DFT results

CoSn2V3(PO4)6 [P1]
functional: r2SCAN+U
magnetic moment per formula unit: 6.00 μB

La3Cu2Si4 [P-62m]
functional: r2SCAN
magnetic moment: 0.93 μB per formula unit

LiCuMnO2 [Pnma]
functional: r2SCAN
remark: another spin order may be lower
total magnetic moment: 4.93 μB/formula unit

BaCu [P63/mmc]
functional: r2SCAN+rVV10
total magnetic moment: 0.00 μB per formula unit

DyNiC2 [Amm2]
functional: PBE
remark: 4f moments left out
total magnetic moment: 0.00 μB/formula unit

NaLa3GeTe3 [Pm-3m]
functional: r2SCAN+rVV10
total magnetic moment per formula unit: 0.00 μ_B

Ag5AsSe4I2 [Amm2]
functional: r2SCAN+rVV10
magnetic moment: 0.00 μB/formula unit

CdSc2O4 [Fd-3m]
functional: r2SCAN+rVV10
total magnetic moment per formula unit: 0.00 μB

Ba3MnPtO6 [R-3c]
functional: PBE+U
remark: another spin order may be lower
total magnetic moment: 5.00 μB per formula unit

MnRh3Ge2 [P63/mmc]
functional: r2SCAN
magnetic moment per formula unit: 0.00 μB

LiOs2Be7Si2 [Cm]
functional: r2SCAN
magnetic moment: 0.00 μB/formula unit

NaFe3(PO4)3 [C2/c]
functional: r2SCAN+U
total magnetic moment: 0.00 μB per formula unit

BaLa4Si3O13 [P-3]
functional: r2SCAN
total spin moment per formula unit: 0.00 μB

Ba2ThPuO6 [I4/m]
functional: r2SCAN
net moment: 0.00 μB/formula unit

PtZnSi [Pnma]
functional: r2SCAN
net moment: 0.00 μB/formula unit

HfTa2AlC2 [P63/mmc]
functional: r2SCAN
magnetic moment per formula unit: 0.00 μB

BaLu2NiO5 [Immm]
functional: r2SCAN+U
magnetic moment: 0.00 μB/formula unit

Mn2GeI6 [P-31m]
functional: HSE06
remark: other calculations of this phase find no net moment
total magnetic moment per formula unit: 10.00 μ_B

GdFeSb17As5S36 [P1]
functional: r2SCAN+rVV10
remark: the magnetic order is undecided
magnetic moment: 2.00 μB/formula unit

YCoHfN3 [Pnma]
functional: r2SCAN
remark: the magnetic order is undecided
net moment: 0.00 μB/formula unit

BaCdAlH [P4/nmm]
functional: rev-vdW-DF2
total spin moment per formula unit: 0.00 μB

vanadium(IV) oxide [Pnma]
functional: PBEsol
total magnetic moment per formula unit: 0.99 μ_B

AgIn3P2Se2 [P-4m2]
functional: r2SCAN+rVV10
net moment: 0.00 μB/formula unit

Y2PtTl [P4/mmm]
functional: r2SCAN
net magnetic moment: 0.00 μB per formula unit

In2Ti5O11 [P21/m]
functional: r2SCAN+U+rVV10
magnetic moment: 0.00 μB per formula unit

BaSrFe4O8 [P-31m]
functional: PBE
net moment per formula unit: 0.00 μB

K3NbO2(O2)2 [Fmm2]
functional: r2SCAN+rVV10
total spin moment per formula unit: 0.00 μB

Fe3Co3Ni4 [P3m1]
functional: r2SCAN+rVV10
remark: another spin order may be lower
magnetic moment per formula unit: 16.76 μB

Cu2RhO2F [P63/mmc]
functional: r2SCAN
total magnetic moment: 0.05 μB per formula unit

Mg2Ti3Se8 [P213]
functional: r2SCAN+rVV10
magnetic moment per formula unit: 0.00 μB

Si4Te5Se3 [P21/c]
functional: r2SCAN
net magnetic moment: 0.00 μB per formula unit

Ca3YIn4 [Im-3m]
functional: r2SCAN
total spin moment: 0.00 μB/formula unit